Calculated properties

| compound | symmetry | functional | αV/3 at 100 K [×10⁻⁶ K⁻¹] | αV/3 at 200 K [×10⁻⁶ K⁻¹] | αV/3 at 300 K [×10⁻⁶ K⁻¹] | αV/3 at 400 K [×10⁻⁶ K⁻¹] | αV/3 at 500 K [×10⁻⁶ K⁻¹] | αV/3 at 700 K [×10⁻⁶ K⁻¹] | lab value |
|---|---|---|---|---|---|---|---|---|---|
| Ba2ZnO3 | C2/c, monoclinic | DFT-r2SCAN | 8.3 | 11.7 | 13.0 | 13.5 | 13.8 | 14.1 | - |
| tetragonal Mo5Si3 | I4/mcm | DFT-r2SCAN | 3.4 | 5.8 | 6.6 | 7.0 | 7.2 | 7.4 | linear thermal expansion coefficient 6.7 10⁻⁶/K |